Experiment gives MnS (P63mc) a density of 3.248 g/cm³ (wurtzite). Experiment gives MnS (NaCl type, Fm-3m) a cohesive energy of 182.6 kcal/mol, or 3.959 eV per atom. r2SCAN gives gamma-manganese(II) sulfide an energy above the convex hull of 0.0 meV/atom, a cohesive energy (E$_{coh}$) of 4.21 eV atom⁻¹ and a density ρ of 3.38 g/cm3.
r2SCAN predicts that Sr2MgIn3Sn4 (P-4m2) has an absolute value of the nuclear quadrupole coupling constant of magnesium of 0.795 MHz and a highest Mg NQR frequency of 0.239 MHz.